{"formula": "Ba2Pd2Ge (barium palladium germanide)", "sg": "Fdd2, orthorhombic", "xc": "r2SCAN meta-GGA", "colour CIELAB (L*)": 75, "colour CIELAB (a*)": 5, "colour CIELAB (b*)": 8, "colour CIELAB (C*)": 9}
{"formula": "NaLi2BiBr6 (sodium lithium bismuth bromide)", "sg": "R3, rhombohedral", "case": "neutral bromine vacancy (site 2 of 2), 40 atoms per supercell", "xc": "LAK", "net spin moment of the cell [μB]": 1, "largest spin moment on one atom [μB]": 0.560}
{"formula": "MnIrZn4", "sg": "Cmcm", "xc": "r2SCAN meta-GGA", "net magnetic moment [μB/atom]": 0.00}
{"formula": "BN", "sg": "F-43m", "case": "O on N's site next to O on N's site", "xc": "HSE06 hybrid DFT", "transition level above valence band (+2/0) [eV]": 4.01, "transition level below conduction band (+2/0) [eV]": 1.78}
{"formula": "RuSeS", "sg": "P2_13, cubic", "xc": "r2SCAN meta-GGA", "formation energy [eV/atom]": -0.59}
{"formula": "Ba2MgBi2", "sg": "Cmc21", "case": "(110) surface, 9.6 Å film", "xc": "DFT-LDA", "surface ionization energy [eV]": 2.54}
{"formula": "Pr2NiCoO6 (praseodymium nickel cobalt oxide)", "sg": "R-3, rhombohedral", "xc": "HSE06 hybrid DFT", "remark": "4f moments left out", "sizes of the largest moments within atomic spheres (Ni) [μB]": 1.59, "sizes of the largest moments within atomic spheres (Co) [μB]": 1.34}
{"formula": "RbZr2(PO4)3 (rubidium zirconium phosphate)", "sg": "R-3c, rhombohedral", "case": "rubidium vacancy", "xc": "r2SCAN with HSE06 band edges", "remark": "further charges may be stable", "emission width at 300 K (electron capture at charge 0) [eV]": 0.83}
{"formula": "Cs2SnTeS2", "sg": "C2/m", "xc": "HSE06 hybrid DFT", "calculated least direct gap [eV]": 2.71, "calculated band gap with spin-orbit coupling [eV]": 2.46, "calculated least direct gap with spin-orbit coupling [eV]": 2.60}
{"formula": "Ba2SbZnN", "sg": "P4/mmm", "xc": "HISS+SOC", "volume [Å³/atom]": 28.1}
{"formula": "Ti5S8 (titanium sulfide)", "sg": "C2/m, monoclinic", "xc": "r2SCAN meta-GGA", "shear modulus [GPa]": 53, "Young's modulus [GPa]": 127}
{"formula": "intermetallic U3RuRh2Sn3", "sg": "P-6, hexagonal", "case": "+0.5% (0001) biaxial strain", "xc": "DFT (PBEsol)", "density of states within about 0.2 eV of the Fermi level [states/eV per atom]": 1.857, "spin polarisation near the Fermi level [%]": 86.57, "largest spin moment on one atom [μB]": 1.842, "energy relative to the unstrained cell [meV/atom]": 0.541, "mean in-plane stress, positive in tension [GPa]": 0.782}
{"formula": "K2BaHgSb2 (potassium barium mercury antimonide)", "sg": "Pmc2_1, orthorhombic", "xc": "r2SCAN+rVV10", "electrons per atom (filled shells, K 3p)": 6.0, "band centre from the valence band top (filled shells, K 3p) [eV]": -15.04, "electrons per atom (filled shells, Ba 5p)": 6.0, "band centre from the valence band top (filled shells, Ba 5p) [eV]": -13.42, "electrons per atom (filled shells, Hg 5d)": 10, "band centre from the valence band top (filled shells, Hg 5d) [eV]": -7.01}
{"formula": "Li4MnTaO6 (lithium manganese tantalum oxide)", "sg": "C2, monoclinic", "xc": "r2SCAN+U", "Curie temperature [K]": 6.2, "mean field temperature [K]": 8.2, "Curie Weiss temperature [K]": 8.2, "magnon bandwidth [meV]": 1.7, "spin wave stiffness [meV Å²]": 4.7, "exchange stiffness [pJ/m]": 0.07}
{"formula": "Cd2GeSe4", "sg": "I-4, tetragonal", "xc": "SCAN", "calculated smallest direct gap [eV]": 1.347}
{"formula": "FeBrCl2(001)", "sg": "C2/c, monoclinic", "xc": "r2SCAN+U+rVV10", "surface energy [J/m2]": 0.16}